{"formula": "CdP2", "sg": "Pna21", "case": "+2.4% biaxial strain in the (001) plane, other dimensions held", "xc": "PET-OMat-S (machine-learned potential)", "minimum optical phonon frequency ω_min at the Γ point (imaginary modes negative) [1/cm]": 56.76}
{"formula": "ordered Hf0.5Ti0.5B2", "sg": "Pmmm", "xc": "HSE06", "minimum optical phonon frequency ω_min at the Γ point (imaginary modes negative) [1/cm]": 240.5}
{"formula": "TiPd2", "sg": "I4/mmm", "case": "+3% [100] uniaxial strain", "xc": "vdW-DF2", "minimum optical phonon frequency ω_min at the Γ point (imaginary modes negative) [1/cm]": 110.8}
{"formula": "TeO3", "sg": "R-3c", "case": "-1.6% (10-10) biaxial strain", "xc": "r2SCAN", "minimum optical phonon frequency ω_min at the Γ point (imaginary modes negative) [1/cm]": 223.8, "relative permittivity εr (electronic contribution, averaged over directions)": 4.466, "zero-frequency electronic refractive index (directional average)": 2.113}